First-principles data

Within DFT (r2SCAN), monoclinic Ba2Sr5Au4 (C2/m) is found to have a V/N of 37.0 Å³/atom. orthorhombic YMnAlS4 (Imma) was studied in DFT (r2SCAN), where its constant-volume specific heat capacity at 298 K equals 0.526 J/(g K). hexagonal LuAgSn (P6_3mc) (at the lattice parameters of ScAgSn) was studied in hybrid DFT (HSE06), where its density of electronic states g(E) within roughly 0.2 eV on either side of the Fermi level equals 0.112 states/eV per atom. Hf2ZrCo9 (R-3m) was studied in DFT (PBEsol), where its density of electronic states g(E) within roughly 0.4 eV on either side of the Fermi level equals 1.509 states/eV per atom. orthorhombic Ti2AlSn3 (Amm2) was studied in DFT (r2SCAN), where its V/N equals 19.7 Å³/atom. cubic perovskite AgMgF3 was studied in DFT (r2SCAN), where its closest Mg–F contact distance equals 1.96 Å and its closest Ag–F contact distance equals 2.77 Å. Within hybrid DFT (HSE06), orthorhombic Sc3PdO (Cmcm) is found to have a density of electronic states g(E) within roughly 0.4 eV on either side of the Fermi level of 0.567 states/eV per atom. Within r2SCAN+U, monoclinic CuMn4O8 (C2/m) is found to have a bulk modulus divided by modulus of rigidity of 1.52, a speed of sound (longitudinal) of 5.58 km/s, a v_t of 3.30 km/s, a mean acoustic wave velocity of 3.66 km/s, a Debye characteristic temperature of 480 K and a theoretical minimum κ_L of 1.3 W/m-K.